compound & space group & system & experimental value & functional & remark & result \\
\hline
SrNiPdO4 & Imma & - & - & r2SCAN+U and HSE06 & - & highest polar longitudinal frequency 678 cm-1 \\
AcCuTeO$_6$ & P312 & - & - & MACE-MPA-0 (machine-learned potential) & - & bulk modulus 112 GPa \\
YBiS & P4/nmm & - & - & r²SCAN & - & formation energy -1.45 eV/atom \\
C$_{16}$H$_{11}$IS & P1 & - & - & r2SCAN+D4 & - & mean electron effective mass 3.24 m_e \\
MoBO3 & P-62c & - & - & r²SCAN & - & largest atomic moment 1.47 μB; magnetisation 0.00 T; lead of parallel spins over the best other order -141 meV per magnetic atom \\
SrCuO$_4$ & P$\bar{1}$ & - & - & r2SCAN+D3(BJ) & - & calculated band gap 0.94 eV \\
Sc$_6$AlTe$_2$ & P$\bar{6}$2m & - & - & r²SCAN & - & width of hyperbolic range 0.00 eV; mean interband ε2 from 800 to 2500 nm 24 \\
Hf$_2$In$_3$ & Fdd2 & - & - & r²SCAN & - & nearest neighbours (Hf–In) 2.94 Å; nearest neighbours (In–In) 3.00 Å \\
La3ScO6 & Cmc21 & - & - & r²SCAN & - & rms displacement at 298 K (La, a) 0.073 Å; rms displacement at 298 K (La, b) 0.075 Å; rms displacement at 298 K (La, c) 0.071 Å; rms displacement at 298 K (Sc, a) 0.085 Å; rms displacement at 298 K (Sc, b) 0.081 Å; rms displacement at 298 K (Sc, c) 0.064 Å \\
RhSbAs & P2$_1$/c & - & density 8.55 g/cm³ (arsenopyrite, 298 K) & r²SCAN & - & density 8.41 g/cm³; energy above competing phases -24 meV/atom; cohesive energy 4.18 eV/atom \\
C5H9F4Hg2NO2 & P1 & - & - & GAM & doubtful: it includes the strain energy of another functional's geometry & formation energy -0.70 eV/atom \\
MgGa$_2$Se$_4$ & R$\bar{3}$m & on the lattice of MgAl2Se4 & - & HSE06+D3 & - & lowest optical phonon at the zone centre (negative if imaginary) 32.78 cm⁻¹ \\
Ni2PdTiO6 & R3 & at 600 K & - & r2SCAN+U & - & lattice thermal conductivity within one 100 nm grain (a) 4.8 W/(m K); lattice thermal conductivity within one 100 nm grain (b) 4.8 W/(m K); lattice thermal conductivity within one 100 nm grain (c) 4.7 W/(m K) \\
LaAm$_4$O(BO$_3$)$_3$ & Cm & - & - & r²SCAN & - & magnetisation 1.25 T; spin polarisation at Fermi level 100 % \\
MgZrGaAl & Pmmm & - & - & r²SCAN & - & states at the Fermi level 0.26 per eV per atom \\
Hf$_3$Pt(100) surface & Pm$\bar{3}$n & - & - & r²SCAN & - & work function 3.66 eV \\
CrV$_2$Te$_2$Se$_4$ & Pc & - & - & r2SCAN+rVV10 & - & largest spin moment within a sphere 2.84 μB \\
Mg$_2$Nb$_2$Se$_7$ & C2/m & - & - & MS1 & - & mean electron effective mass 0.31 m_e \\
YRuIrSi$_2$ & I$\bar{4}$m2 & - & - & LDA (VWN) & - & calculated band gap 0.00 eV \\
Ba$_2$Sc$_2$O$_5$ & Ima2 & at 600 K & - & r²SCAN & - & lattice thermal conductivity within one 100 nm grain (a) 1.4 W/(m K); lattice thermal conductivity within one 100 nm grain (b) 1.5 W/(m K); lattice thermal conductivity within one 100 nm grain (c) 1.8 W/(m K) \\
Mg$_4$SnSe$_2$Te$_3$ & R3m & - & - & PBEsol & - & calculated band gap 0.00 eV \\
Ba$_6$TeSe$_3$S$_2$ & C2/m & - & - & r2SCAN+rVV10 and r2SCAN & - & strongest infrared line 143 cm-1; strongest infrared line's intensity 419 km/mol; total infrared intensity 2945 km/mol; highest polar longitudinal frequency 216 cm-1 \\
BeSO$_4$ & I$\bar{4}$ & - & - & r²SCAN & - & powder d 0.57 pm/V; largest d with pump and harmonic polarised alike 0.78 pm/V; Miller ratio 0.236 pm/V \\
pyrochlore Y$_2$V$_2$O$_7$ & - & - & - & r2SCAN+U & - & volume 11.4 Å³/atom \\